{"compound": "Ag3Zr2F14", "space_group": "P-1", "method": "r²SCAN", "average self-force constant of Ag [N/m]": 211, "average self-force constant of Zr [N/m]": 430, "average self-force constant of F [N/m]": 114}
{"compound": "Ca4Se3S", "space_group": "P4/mmm", "method": "r2SCAN+rVV10", "average self-force constant of Ca [N/m]": 83, "average self-force constant of Se [N/m]": 93, "average self-force constant of S [N/m]": 78}
{"compound": "Mo2TeSe3", "space_group": "P3m1", "method": "r2SCAN+rVV10", "average self-force constant of Mo [N/m]": 322, "average self-force constant of Te [N/m]": 180, "average self-force constant of Se [N/m]": 181}
{"compound": "MgGaAlO4", "space_group": "P4122", "method": "r²SCAN", "average self-force constant of Mg [N/m]": 218, "average self-force constant of Ga [N/m]": 304, "average self-force constant of Al [N/m]": 374, "average self-force constant of O [N/m]": 254}
{"compound": "potassium ditellurite (K2Te2O5)", "space_group": "P21/c", "method": "r²SCAN", "average self-force constant of K [N/m]": 42, "average self-force constant of Te [N/m]": 471, "average self-force constant of O [N/m]": 190}
{"compound": "spessartine (Mn3Al2Si3O12)", "method": "r2SCAN+U", "average self-force constant of Mn [N/m]": 121, "average self-force constant of Al [N/m]": 315, "average self-force constant of Si [N/m]": 711, "average self-force constant of O [N/m]": 304}
{"compound": "YRhF6", "space_group": "R-3", "method": "r²SCAN", "average self-force constant of Y [N/m]": 256, "average self-force constant of Rh [N/m]": 607, "average self-force constant of F [N/m]": 137}
{"compound": "Li2PdH2", "space_group": "I4/mmm", "method": "r²SCAN", "average self-force constant of Li [N/m]": 43, "average self-force constant of Pd [N/m]": 163, "average self-force constant of H [N/m]": 70}